CoMoTi2 [No. 123] | SevenNet-l3i5 (machine-learned potential) | unit-cell volume (Z = 1): 57.87 Å³
niobium carbide [No. 187] | MACE-MPA-0 (machine-learned potential) | unit cell volume: 23.51 Å³ | number of atoms in the cell: 2 | volume per atom: 11.76 Å³
TaCu2O3 [No. 63] | r²SCAN | volume of the unit cell: 309.6 Å³ | number of formula units Z: 4
L21 AlCu2Ti | MS0 | unit cell volume (Z = 4): 212.5 Å³ | volume per atom: 13.28 Å³